According to DFT (r2SCAN), CaMg5O6 (C2/m) has a cell volume V of 241.9 Å³ and a number of formula units Z of 2.
At the hybrid DFT (HSE06) level, CoPdS2 (P-6m2) shows a unit cell volume of 60.55 Å³ and a number of formula units Z of 1.
According to PET-MAD-S 1.6 (machine-learned potential), Rb3Sc3TeSe5 (Cm, No. 8) has a volume of the unit cell (Z = 2) of 688.2 Å³.
At the PBE+SOC level, B1 magnesium oxide shows a unit-cell volume (8 atoms) of 76.57 Å³.
At the DFT (LDA) level, Ca3In3S3ICl2 (Cm, No. 8) shows a volume of the unit cell (24 atoms) of 648.8 Å³.
At the r²SCAN+U level, Li3CoF5 (P21) shows a volume of the unit cell (36 atoms) of 333.4 Å³.
At the DFT (PBE) level, Sr2TiSnO6 (C2/m, No. 12) shows a unit cell volume of 259.7 Å³ and a number of atoms in the cell of 20.
At the DFT (r2SCAN) level, WRuIrRh (Pmmm, No. 47) shows a unit cell volume of 56.74 Å³ and a number of atoms in the cell of 4.